First-principles data

| compound | space group | case | functional | remark | result |
|---|---|---|---|---|---|
| La3YRu8P8 | No. 123 | Ru-99 Mossbauer data | r2SCAN | - | ⟨δ⟩ relative to Ru metal -0.41 mm/s |
| Sr2CaCu4O8 | No. 65 | - | r2SCAN | elastically unstable | C11 290 GPa; C12 88.6 GPa; C13 102 GPa; C22 173 GPa; C23 47.0 GPa; C33 187 GPa |
| HfIrAl5 | No. 123 | - | r2SCAN | - | CIELAB lightness L* 77; redness (a*) 1; CIELAB yellow-blue coordinate b* 2; CIELAB chroma C* 3 |
| Li4Cu3FeO8 | No. 166 | - | r2SCAN+U | - | energy separation to the next valence band of the same spin 0.00 eV |
| Ta(110)/SrTiO3(100) interface | - | - | r2SCAN+rVV10 | - | shortest film–substrate distance 2.11 Å; interface dipole 0.912 eV |
| Ba4AlP4 | No. 137 | - | r2SCAN+rVV10 | - | plasma frequency ω_p 1.41 eV; √⟨v_F²⟩ 1.74 ×10⁵ m/s; bulk resistivity × electron mean free path 46.1 ×10⁻¹⁶ Ω m²; min. plasma freq. 1.38 eV; largest principal plasma frequency 1.43 eV; resistivity scaling figure of merit ρλ for the best axis 45.6 ×10⁻¹⁶ Ω m² |
| Ca2Sc3Ge4 | Pnma | - | r2SCAN | - | Bader volume averaged over Ca sites 14.3 Å³; Bader volume averaged over Sc sites 12.4 Å³; Bader volume averaged over Ge sites 32.3 Å³ |
| USCl9 | No. 19 | - | r2SCAN+rVV10 | - | abs(m_spin) on U (SOC) 0.99 Bohr magnetons |
| Ca2PdSi | No. 11 | - | r2SCAN | - | V/N 25 Å³ per atom |
| BaAu5 | No. 191 | - | LDA | doubtful: it includes the strain energy of another functional's geometry | formation energy per atom -0.4 eV per atom |
| LaNiCuSi2 | No. 119 | - | r2SCAN | - | mean Bader charge on lanthanum atoms 1.52 e; mean Bader charge on nickel atoms -0.46 e; mean Bader charge on copper atoms -0.31 e; mean Bader charge on silicon atoms -0.37 e |
| MnRhPtGa | Pmmm | - | r2SCAN | - | optical dielectric constant (real part, 633 nm) 0.83; absorptive part ε_2 of the complex permittivity for 633 nm light 19 |
| alpha-quartz SiO2 | P3221 | neutral O vacancy | r2SCAN | - | ΔM_tot per vacancy 0.00 Bohr magnetons |
| CrBrI2 | No. 38 | - | r2SCAN+rVV10 | not the ground state | V/N 33 Å³ per atom |
| Sc3Co8Ga | No. 160 | - | r2SCAN | - | d ln μ/d ln V of the magnetic moment μ 1.10; B 140 GPa |
| Zr4Pt4SiGe3 | No. 6 | - | HISS | - | V/N 17 Å³ per atom |
| Rh3InGa2 | No. 123 | - | r2SCAN | - | volume-normalised absorption cross-section of a small spherical particle in water over 400–700 nm 17 μm²/μm³; volume-normalised absorption cross-section of a small spherical particle in water over 700–1350 nm 6.7 μm²/μm³ |
| Ru(0001) on MgF2(100) (rutile structure) | - | - | r2SCAN+rVV10 | this method failed a lab check: a work of adhesion's change between two substrates | interfacial work of separation 0.50 J/m2; work of adhesion (limited to the metal's work of cohesion) 0.50 J/m2; contact angle (CA) 148 degrees |
| C10H10Cl2CuN2 | P21/c | - | r2SCAN+rVV10 | - | formation energy per atom -0.1 eV per atom |
| AgCuAsO4 | No. 82 | - | r2SCAN | - | m_e* 7.40 m_0 |
| Nb4Ru4CN3 | No. 2 | - | r2SCAN+rVV10 | - | V/N 12 Å³ per atom |
| ScInTe3 | No. 36 | - | r2SCAN with spin–orbit coupling | The undoped crystal's own electrons and holes change the coefficient by 10 μV/K or more up to 10¹⁸ per cm³ at 600 K and up to 10¹⁹ at 900 K, and the second set's often at heavier doping and lower temperature too. Those values hang on the gap, and on giving electrons and holes the same relaxation time. r2SCAN usually makes a gap too narrow. HSE06 gives these bands a gap of 0.86 eV | relaxation-time-normalized electrical conductivity of the undoped crystal parallel to the c axis at 300 K 0.00021 ×10¹⁸ per Ω m s; relaxation-time-normalized electrical conductivity of the undoped crystal parallel to the c axis at 600 K 0.071 ×10¹⁸ per Ω m s; relaxation-time-normalized electrical conductivity of the undoped crystal parallel to the c axis at 900 K 0.63 ×10¹⁸ per Ω m s |
| LaScO3 | No. 194 | - | SevenNet-0 (machine-learned potential) | - | formation energy per atom -3.5 eV per atom |
| Pmmn Ag3Sn(100) on Fm-3m Au(111) | - | - | r2SCAN+rVV10 | - | interfacial work of separation 2.10 J/m2; shortest film–substrate distance 2.90 Å; ΔΦ (Ag3Sn relative to Au) -0.72 eV |